{"compound": "PbLuCuSe3", "space_group": "Cmcm", "method": "r2SCAN meta-GGA", "convex hull distance ΔE_hull [meV/atom]": 0.0, "cohesive energy [eV per atom]": 4.24, "ρ [g/cc]": 8.02, "formation energy per atom including spin-orbit coupling [eV per atom]": -1.096, "measured": "PbLuCuSe3 (orthorhombic): density 8.09 g/cm³ (calculated from X-ray cell)"}
{"compound": "CuGa3P2Se2", "space_group": "P-4m2", "method": "r2SCAN meta-GGA", "convex hull distance ΔE_hull [meV/atom]": 8, "cohesive energy [eV per atom]": 3.57, "ρ [g/cc]": 4.87}